Simulation summary

Task: estimate the DFT (r2SCAN) result for UBa2Na2O2S4 in P-1, no. 2 (at 300 kelvin).
Answer: phononic part of the thermal conductivity 0.95 W/(m K), κL (isotopically pure) 0.95 W/(m K), phonon thermal conductivity κph in grains of size 100 nm 0.82 W/(m K), lattice contribution to the thermal diffusivity 0.59 mm²/s, volumetric heat capacity at constant volume 1.61 MJ/(m³ K) and Cv-weighted anharmonic phonon linewidth as % of frequency 7.9